[r2SCAN shifted to the HSE06 gap] monoclinic RhSr2F8 (No. 12): b-axis refractive index at 589 nm = 1.57, index of refraction at 589 nm for light polarized 39° from the c-axis = 1.60, n(589 nm) at 18° from the a axis = 1.70
[r2SCAN+rVV10] film of PtSb (10-10) [P63/mmc] on Ga2Te5 (101) [I4/m]: shortest distance across the interface = 2.64 Å, interface dipole Δ = -0.143 eV
[r2SCAN+U] monoclinic MnLiF4 (No. 14), temp. 300 K: frequency below which phonons contribute 50% of κ_L = 81 cm-1, frequency below which phonons contribute 90% of κ_L = 262 cm-1
[r²SCAN] monoclinic Pb2K2RbF7 (No. 12): distance between the nearest lead and fluorine atoms = 2.30 Å, distance between the nearest potassium and fluorine atoms = 2.54 Å, distance between the nearest rubidium and fluorine atoms = 2.90 Å
[DD-RSH-CAM] monoclinic NdSO5H (No. 14), F at the O position (F_O), atomic position 4e: 0.24, 0.59, 0.04 (remark: 4f levels left out): (1+/1−) defect level above the top of the valence band = 6.38 eV, (1+/1−) defect level below the bottom of the conduction band = 3.22 eV
[r2SCAN+rVV10 shifted to the HSE06 gap] trigonal TiKRbCl6 (No. 149): refractive index n (λ → ∞) = 1.74, high-frequency dielectric constant = 3.03, refractive index n (λ = 589 nm) = 1.81, birefringence in the long-wavelength limit = 0.006, birefringence value (Δn) at λ = 589 nm = 0.015, ν_d = 13
[r²SCAN] Cu2HgSiTe2S2 (C2): V_zz(Te) = 35.7 ×10²¹ V/m², EFG asymmetry (Te) = 0.75, V_zz(S) = 8.91 ×10²¹ V/m², EFG asymmetry (S) = 0.54, modulus of the sulfur nuclear quadrupole coupling e²Qq/h = 15.0 MHz, highest-frequency S NQR line = 7.83 MHz
[r2SCAN+rVV10] tetragonal PdK3Cl5 (No. 127): atomic volume = 27.0 A^3/atom
[r2SCAN with HSE06 band edges] Ba2Ti4O9F2 (C2/m), N on O's site, site 4i at 0.35 0 0.44: (1+/0) defect level above the top of the valence band = 0.71 eV, (1+/0) defect level below the bottom of the conduction band = 3.40 eV, (0/1−) defect level above the top of the valence band = 1.96 eV, (0/1−) defect level below the bottom of the conduction band = 2.16 eV
[r2SCAN+rVV10] Sr2AuP2 (C2/m): ε_1 at 633 nm = 11, imaginary part of the relative permittivity at 633 nm = 9.3
[r²SCAN] monoclinic IrSnS (No. 14), (001) surface, outermost layer S, subsurface Sn, from the bulk band edges: surface ionisation energy = 4.64 eV
[r²SCAN] Mg2Pd4AuBi (R-3m) (remark: elastically unstable): ρ = 10.7 g cm⁻³
[SOGGA11] cubic YPo (No. 225): calculated electronic band gap = 0.00 eV
[r²SCAN] monoclinic Sc4N2Se3 (No. 12): m_h* (5° from c*) = 0.40 m0, m_h* along b = 1.3 m0, hole eff. mass (5° from a) = 4.5 m0
[r²SCAN] Ti-umbite (K2TiSi3O9·H2O): valence-band separation E_v1 − E_v2 = 0.00 eV
[r2SCAN+SOC] orthorhombic Bi4O4Se3 (No. 38) (remark: The undoped crystal's own electrons and holes change the coefficient by 10 μV/K or more up to 10¹⁹ per cm³ at 600 K and up to 10¹⁹ at 900 K, and the second set's often at heavier doping and lower temperature too. Those values hang on the gap, and on giving electrons and holes the same relaxation time. r2SCAN usually makes a gap too narrow. HSE06 gives these bands a gap of 0.71 eV): a-axis Seebeck coefficient α_a (undoped, T = 600 K) = 233 μV/K, a-axis Seebeck coefficient α_a (undoped, T = 900 K) = 159 μV/K, b-axis Seebeck coefficient α_b (undoped, T = 300 K) = 466 μV/K, b-axis Seebeck coefficient α_b (undoped, T = 600 K) = 239 μV/K, b-axis Seebeck coefficient α_b (undoped, T = 900 K) = 145 μV/K